Simulation summary

Rh3Cu2Sb [P-3m1]
functional: DFT (r2SCAN)
remark: −1.94 eV on another face
DFT-r2SCAN adsorption energy of atomic sulfur: -2.26 eV

VAu8Al2 [Cm]
functional: DFT (r2SCAN)
V-site μ_spin magnitude (incl. SOC): 2.40 μ_B

cubic intermetallic Ni6MnBi [Fm-3m, #225], 1 + 1 superlattice
functional: PBEsol+DMFT
computed band-gap energy: 0.00 eV

hexagonal SnSeS [P63mc, #186], V_Sn^{×}, Sn-rich
functional: r2SCAN+rVV10
remark: ends as Se on Sn's site beside a vacancy of Se
formation energy: 2.90 eV

monoclinic thallium neodymium promethium selenide (Tl3Nd2PmSe6) [C2/m, #12]
functional: r2SCAN+rVV10
electron density-of-states effective mass: 2.4 m₀
effective density of states in the conduction band at 300 K: 9.6e+19 cm⁻³
energy separation between the two lowest conduction bands: 0.25 eV
hole effective mass mp*: 0.29 m₀
m*_DOS,h: 0.29 m₀
valence-band effective DOS at 300 K: 3.9e+18 cm⁻³

CaPt4Zn4 [P42/nmc]
functional: DFT (r2SCAN)
plasma energy ħω_p: 4.13 eV
RMS Fermi velocity: 5.69 ×10⁵ m/s
ρ0λ product: 17.5 ×10⁻¹⁶ Ω m²
min. plasma freq.: 3.44 eV
max. plasma freq.: 5.24 eV
resistivity scaling figure of merit ρλ for the best axis: 11.5 ×10⁻¹⁶ Ω m²

orthorhombic Y4N2S3 [Pnnm, #58], H_i, in the growth that favours it most
functional: r2SCAN with HSE06 band edges
formation energy (charge +1, Fermi level at VBM): -1.04 eV
formation energy (charge -1, Fermi level at VBM): 2.78 eV

orthorhombic intermetallic TiAl5 [Cmmm, #65]
functional: DFT (r2SCAN)
D(EF): 0.66 per eV per atom

orthorhombic intermetallic Pd2CuAu3 [Cmmm, #65]
functional: DFT (r2SCAN)
lightness in the CIE L*a*b* color space: 81
a* coordinate in CIELAB color space: 2
CIE b*: 6
chroma (C*ab): 7

orthorhombic Cd2OS [Pnma, #62]
functional: DFT (r2SCAN)
E_f: -0.93 eV/atom

monoclinic chromium phosphide (CrP2) [C2/m, #12]
functional: HSE06+SOC
thermopower of the undoped material at 300 K assuming DOS-proportional scattering: 0 uV/K
thermopower of the undoped material at 600 K assuming DOS-proportional scattering: -28 uV/K
thermopower of the undoped material at 900 K assuming DOS-proportional scattering: -44 uV/K

hexagonal manganese scandium oxide (MnScO3) [P63cm, #185], at 600 K
functional: r2SCAN+U
cutoff frequency for 50% of the phonon heat transport: 89 cm⁻¹
cutoff frequency for 90% of the phonon heat transport: 228 cm⁻¹

M-Nb2O5 [I4/mmm, #139], +1% uniaxial strain along [110]
functional: DFT (r2SCAN)
electron effective mass: 0.55 m₀
lab value: Nb2O5 (α): electron mass 4 m_e (oxygen-deficient, n-type, Seebeck effect)

tetragonal strontium manganese iron arsenide (SrMnFeAs2) [I-4m2, #119]
functional: DFT (r2SCAN)
11 component of the elastic stiffness tensor in Voigt notation: 111 GPa
12 component of the elastic stiffness tensor in Voigt notation: 31.5 GPa
13 component of the elastic stiffness tensor in Voigt notation: 35.4 GPa
33 component of the elastic stiffness tensor in Voigt notation: 85.2 GPa
44 component of the elastic stiffness tensor in Voigt notation: 18.9 GPa
66 component of the elastic stiffness tensor in Voigt notation: 37.4 GPa

elpasolite Cs2KAlF6 [Fm-3m]
functional: DFT (r2SCAN)
splitting of the top two valence bands: 0.00 eV

Ra3Sc2UO9 [P-3m1]
functional: r2SCAN shifted to the HSE06 gap
ordinary index no at 589 nm (E ⊥ c): 2.09
refractive index at 589 nm for light polarized along c: 2.08